Simulation summary

| crystal | system | functional | remark | result |
|---|---|---|---|---|
| Si2N2O glass | Gd_Si, site-averaged | HSE06 hybrid DFT | this method missed its lab check in oxides; a learned potential made the glass | vertical level above valence band (charge 0 to -1) 1.90 eV; vertical level below conduction band (charge 0 to -1) 2.88 eV |
| amorphous GeO2 | Y on Ge's site, mean over sites | HSE06 hybrid DFT | this method missed its lab check; a learned potential made the glass | vertical level above valence band (charge 0 to -1) 4.12 eV; vertical level below conduction band (charge 0 to -1) 1.10 eV; vertical level above valence band (charge -1 to 0) 0.73 eV; vertical level below conduction band (charge -1 to 0) 4.52 eV |
| Al2HfO5 glass | F_O, site-averaged | HSE06 hybrid DFT | this method missed its lab check; a learned potential made the glass; only 1 of 6 sites gave a value | vertical level above valence band (charge 0 to -1) 5.39 eV; vertical level below conduction band (charge 0 to -1) 0.12 eV; vertical level above valence band (charge -1 to 0) 2.53 eV; vertical level below conduction band (charge -1 to 0) 3.01 eV |
| SiN1.333 glass | Ti_Si, site-averaged | HSE06 hybrid DFT | this method missed its lab check in oxides; a learned potential made the glass; only 3 of 6 sites gave a value | vertical level above valence band (charge +1 to 0) 0.97 eV; vertical level below conduction band (charge +1 to 0) 3.29 eV |
| ZrO2 glass | Pt_Zr, site-averaged | HSE06 hybrid DFT | this method missed its lab check; a learned potential made the glass | vertical level above valence band (charge -1 to 0) 0.90 eV; vertical level below conduction band (charge -1 to 0) 4.31 eV; vertical level above valence band (charge -1 to -2) 3.94 eV; vertical level below conduction band (charge -1 to -2) 1.27 eV; vertical level above valence band (charge -2 to -1) 1.23 eV; vertical level below conduction band (charge -2 to -1) 3.98 eV |
| La2O3 glass | Ru_La, site-averaged | HSE06 hybrid DFT | this method missed its lab check; a learned potential made the glass; often inside a band | vertical level above valence band (charge +2 to +3) -0.27 eV; vertical level below conduction band (charge +2 to +3) 5.05 eV |
| HfO2 glass | Pt_Hf, site-averaged | HSE06 hybrid DFT | this method missed its lab check; a learned potential made the glass | vertical level above valence band (charge -1 to 0) 0.73 eV; vertical level below conduction band (charge -1 to 0) 4.89 eV; vertical level above valence band (charge -1 to -2) 3.92 eV; vertical level below conduction band (charge -1 to -2) 1.69 eV; vertical level above valence band (charge -2 to -1) 0.92 eV; vertical level below conduction band (charge -2 to -1) 4.69 eV |
| Ga2O3 glass | Zr_Ga, site-averaged | HSE06 hybrid DFT | this method missed its lab check; a learned potential made the glass; only 1 of 6 sites gave a value | vertical level above valence band (charge -1 to 0) 1.51 eV; vertical level below conduction band (charge -1 to 0) 2.24 eV |
| SiO2 glass | Ti_i, site-averaged | HSE06 hybrid DFT | this method missed its lab check; a learned potential made the glass; HSE06 spreads holes too much in silica | vertical level above valence band (charge +2 to +1) 5.38 eV; vertical level below conduction band (charge +2 to +1) 2.11 eV; vertical level above valence band (charge +1 to +2) 2.90 eV; vertical level below conduction band (charge +1 to +2) 4.59 eV; vertical level above valence band (charge 0 to +1) 3.30 eV; vertical level below conduction band (charge 0 to +1) 4.19 eV |
| Si4N2O5 glass | N_O, site-averaged | HSE06 hybrid DFT | this method missed its lab check in oxides; a learned potential made the glass; HSE06 spreads holes too much in silica | vertical level above valence band (charge +1 to 0) 4.63 eV; vertical level below conduction band (charge +1 to 0) 0.90 eV; vertical level above valence band (charge 0 to -1) 3.24 eV; vertical level below conduction band (charge 0 to -1) 2.22 eV; vertical level above valence band (charge -1 to 0) 0.73 eV; vertical level below conduction band (charge -1 to 0) 4.73 eV |